Calculations on Ca8Rh3Pd2 in Cmmm with r2SCAN yield a Rh 4d orbital occupancy per atom of 9.1, a centroid of the occupied Rh 4d PDOS (EF = 0) of -1.53 eV, a Pd 4d orbital occupancy per atom of 9.8 and a centroid of the occupied Pd 4d PDOS (EF = 0) of -2.76 eV.
Calculations on Zn2ZrO4 in Pc with PET-MAD, harmonic, on a structure that the potential relaxed and DFT didn't yield a lowest zone-center optical phonon frequency (MLIP, imaginary shown as negative) of 43 1/cm, a maximum phonon frequency at Γ from a machine-learned interatomic potential (no NAC) of 760 1/cm, a MLIP-predicted frequency of the softest cell-doubling mode (negative for an unstable mode) of 20 1/cm, a MLIP minimum phonon frequency ω_min (negative if imaginary, otherwise 0) of 0 1/cm, a maximum phonon frequency (machine-learning potential) of 760 1/cm and an average phonon frequency from a machine-learning interatomic potential of 342 1/cm.
Calculations on InAlPAs in Pmm2 with HSE06 yield a calculated electronic band gap of 1.8 eV.
With r2SCAN, we obtain for ordered ZrAgGe0.5Si0.5As in P-4m2 a DOS at the Fermi level of 0.18 per eV per atom.
Calculations on an indium(001) (I4/mmm)/vanadium nitride (100) (Fm-3m) stack, coincidence cell 2 with r²SCAN+rVV10 yield a W_sep of 0.879 J m⁻², a d_min (film–substrate) of 2.37 Å and a Φ(In) − Φ(VN) of 0.261 eV.
Calculations on SrPdGa4 in Cmcm with r2SCAN yield an average Sr Bader charge of 1.31 e, an average Pd Bader charge of -1.01 e and an average Ga Bader charge of -0.07 e.
Calculations on Y10Sn3Te3 in P-62m with r2SCAN yield a rigidity modulus of 39 GPa and a Young's modulus (Y) of 97 GPa.
With r²SCANh, we obtain for Rb3Ta2AsS11 in Cc a formation energy per atom of -1.0 eV/atom.
With r²SCAN + spin-orbit coupling, we obtain for p-type transport in ReO2F3 in P21/c (remark: The holes are so heavy that they may hop rather than move in bands, which the calculation assumes) a Seebeck coefficient α for a doping density of 1e+18/cm³ at 600 K of 871 uV/K, a Seebeck coefficient α for a doping density of 1e+19/cm³ at 600 K of 673 uV/K, a Seebeck coefficient α for a doping density of 1e+20/cm³ at 600 K of 474 uV/K and a Seebeck coefficient α for a doping density of 1e+21/cm³ at 600 K of 276 uV/K.
Calculations on KYBeF6 in P21/m (at 300 K) with r2SCAN yield an intragrain lattice thermal conductivity along a for a grain size of 100 nm of 1.1 W/(m·K).
With r²SCAN+U, we obtain for Cu3MnO6 in Cmmm a V/N of 10 Å3/atom.
Calculations on Mg2Zn in P-62m with r2SCAN yield an unscreened free-electron (Drude) plasma energy of 5.85 eV, a minimum unscreened plasma energy over polarizations of 5.59 eV, a position of the lowest plasmon resonance of 11.46 eV, a Q_LSP (−ε′/ε″) at 633 nm of 1.7, a solar-weighted absorptance of an optically thick sample of 17 % and a T_lum (film thickness 10 nm) of 15 %.